First-principles data

formula; symmetry; theory; calculated least direct gap by G0W0 with spin-orbit coupling [eV]; calculated excess of the least direct gap over the band gap by G0W0 with spin-orbit coupling [eV]
rock-salt LiI; -; G₀W₀@r2SCAN (with r2SCAN's spin-orbit coupling added); 6.16; 0.00
Sr2MgTeO6; C2/m, No. 12; G₀W₀@r2SCAN (with r2SCAN's spin-orbit coupling added); 5.61; 0.00
CaZn4Te5; P3m1, No. 156; G₀W₀@r2SCAN (with r2SCAN's spin-orbit coupling added); 2.03; 0.00
SiAsS; P-1, No. 2; G₀W₀@r2SCAN (with r2SCAN's spin-orbit coupling added); 2.76; 0.39
ZnB2S4; I-4, No. 82; G₀W₀@r2SCAN (with r2SCAN's spin-orbit coupling added); 4.12; 0.00
La2ZnTi3O10; I-4m2, No. 119; G₀W₀@r2SCAN (with r2SCAN's spin-orbit coupling added); 4.27; 0.25
Li2O; Pnma, No. 62; G₀W₀@r2SCAN; 9.06; 0.00
Ca2V2O7; P-1, No. 2; G₀W₀@r2SCAN; 5.21; 0.04